1. chalcopyrite CdSnP2 [I-42d, no. 122]: DFT-PBEsol mean electron mass 0.04 electron masses [lab value: electron mass = 0.036 m_e (chalcopyrite, 300 K)]
2. B3 Ca5 F1 O9 [Cm, no. 8]: DFT-r2SCAN shear modulus 36.6 GPa, Young's modulus 97.3 GPa, Poisson ratio 0.33, density 2.91 g/cm³, hydrostatic bulk modulus 95.8 GPa, universal anisotropy index 0.98
3. Au (001)–GaN (11−20) interface: r2SCAN+rVV10 (remark: this method failed its lab check) work of separation 1.46 J/m², work of adhesion (at most twice the metal's surface energy) 1.46 J/m², contact angle 87 degrees
4. C20H20N4O18Tb2 [P-1, no. 2]: r2SCAN+rVV10 nearest neighbours (Tb–O) 2.29 Å
5. chalcopyrite TlCuS2 [I-42d, no. 122]: DFT-r2SCAN interband ε2 (0.5 eV) 8.1, interband ε2 (0.75 eV) 8.5, interband ε2 (1 eV) 13, interband ε2 (1.25 eV) 16, interband ε2 (1.5 eV) 11, interband ε2 (2 eV) 8.2
6. intermetallic Nb2V3W2 [C2/m, no. 12]: DFT-r2SCAN permittivity at 633 nm (ε1) -3.3, permittivity at 633 nm (ε2) 26
7. NbSi2 on AlP(001): DFT-r2SCAN interface energy 1.50 J/m²
8. monoclinic HfO2, pair made of Hf-site Ca and O-site N (Ca_Hf–N_O): PBE0 (remark: the host may rearrange around Ca_Hf–N_O(+4); Ca_Hf–N_O(+4) may not be converged) transition level above valence band (+4/+3) 1.08 eV
9. C33H24N4 [P1, no. 1]: r2SCAN + SOC valence spin splitting 0.00 meV, conduction spin splitting 0.00 meV
10. rubidium copper plutonium bromide (RbCu2PuBr6) [R-3, no. 148]: DFT-HSE06 computed least direct gap 2.89 eV
11. ScAu2Al [Fm-3m]: DFT-r2SCAN wavelength (dip in reflectance) 440 nm, reflectance (dip in reflectance) 40 %
12. lanthanum palladium copper arsenide (LaPdCuAs2) [I-4m2, no. 119]: DFT-r2SCAN field gradient Vzz (La) 1.23 ×10²¹ V/m², field gradient's asymmetry (La) 0.00, quadrupole coupling size (La) 6.15 MHz, highest NQR line (La) 1.32 MHz, field gradient Vzz (Cu) 0.93 ×10²¹ V/m², field gradient's asymmetry (Cu) 0.00
13. lanthanum copper ruthenium oxide (LaCu3Ru4O12) [Im-3, no. 204]: DFT-r2SCAN highest mode slope 4.8 cm-1/GPa, highest mode Gruneisen parameter 1.92, least Gruneisen parameter of modes from 50 cm-1 0.03, bulk modulus 234 GPa
14. strontium silver selenide (SrAg2Se2) [P-3m1, no. 164]: HSE06 + SOC undoped Seebeck coefficient (a, 900 K) -570 μV/K, undoped Seebeck coefficient (c, 900 K) -501 μV/K
15. lithium bismuth copper oxide (LiBiCuO3) [P-1, no. 2]: DFT-r2SCAN volume 13.3 Å³ per atom
16. gold indium antimonide (Au2In2Sb) [P-3m1, no. 164]: DFT-PBEsol volume 23.5 Å³ per atom
17. CuI (100) (F-43m)/InGaAs2 (001) (P-4m2) [zincblende (100)], lattice match 4: r2SCAN+rVV10 shortest distance across 2.30 Å
18. BaBiO3 [Imma]: DFT-r2SCAN (remark: has imaginary modes; may be too low, without LO-TO splitting) highest phonon frequency 492 cm-1
19. B1 YN, N-site O (O_N), growth conditions most conducive to defect formation: r2SCAN with HSE06 band edges (remark: further charges may be stable; Its formation energy is below zero at every Fermi level, so either the crystal takes up this defect in bulk, or a competing phase that would limit it isn't listed) formation energy with Fermi level at valence band top (charge +1) -1.83 eV
20. O12 Po1 Rb2 Te3 [R-3m, no. 166]: DFT-r2SCAN energy of formation -1.30 eV per atom
21. yttrium cobalt arsenide (YCoAs2) [P4/nmm, no. 129]: DFT-r2SCAN mean Bader basin volume (Y) 14.9 Å³, mean Bader basin volume (Co) 12.4 Å³, mean Bader basin volume (As) 22.7 Å³
22. barium iridium boride (Ba2Ir5B4) [Fmmm, no. 69]: DFT-r2SCAN elastic constant (C11) 379 GPa, elastic constant (C12) 95.0 GPa, elastic constant (C13) 99.9 GPa, elastic constant (C22) 259 GPa, elastic constant (C23) 116 GPa, elastic constant (C33) 380 GPa
23. hexagonal CoO: r2SCAN+U nearest neighbours (Co–O) 1.98 Å
24. Rb2Au3 [Immm]: PBEsol + SOC plasma energy 3.9 eV, root mean square Fermi speed 0.88 ×10⁶ m/s, states of both spins at Fermi level 0.21 per eV per atom, electron phonon coupling lambda 0.24, transport electron phonon coupling 0.22, phonon energy below which half of the transport coupling lies 6.8 meV
25. C9H17B10NO [P-1, no. 2]: r2SCAN+rVV10 volume 9.2 Å³ per atom
26. intermetallic Ca16Mg12Zn [Cm, no. 8]: DFT-r2SCAN states at the Fermi level per eV per atom of its element (Ca 3d) 0.80, states at the Fermi level per eV per atom of its element (Zn 3d) 0.004
27. intermetallic Ni2PdSn2 [P3m1, no. 156]: DFT-r2SCAN lattice constant a 4.228 Å, lattice constant c 5.268 Å, density 9.392 g/cm³, mean distance to the nearest neighbour 2.546 Å, shortest distance from Sn to its first shell of neighbours 2.445 Å, longest distance from Sn to its first shell of neighbours 2.873 Å
28. MoIr on AlN(10-10): r2SCAN with HSE06 band edges (remark: this method failed its lab check) electron barrier 2.87 eV, hole barrier 2.74 eV
29. BiMn2SnO6 [P1]: r2SCAN+U shifted to the HSE06 gap computed onset above band gap 0.04 eV, onset of direct absorption at 10 per μm 2.92 eV, direct absorption at 589 nm 0.00 per μm, efficiency of an ideal solar cell 0.5 μm thick by direct absorption 8.9 %
30. zirconium vanadium phosphide (ZrV2P) [Cmcm, no. 63]: DFT-r2SCAN energy of formation -0.87 eV per atom
31. cadmium indium oxide (CdIn2O4) [I4_1/amd, no. 141], Cd-site Mg (Mg_Cd), on 1 of 4 sublattice sites: BEEF-vdW (remark: doubtful: it includes the strain energy of another functional's geometry) substitution energy -2.96 eV
32. RbKReF6 [P-31c]: r2SCAN shifted to the HSE06 gap refractive index at long wavelengths 1.48, electronic permittivity 2.19, refractive index at 589 nm 1.49, birefringence at long wavelengths 0.016, birefringence at 589 nm 0.017, Abbe number 72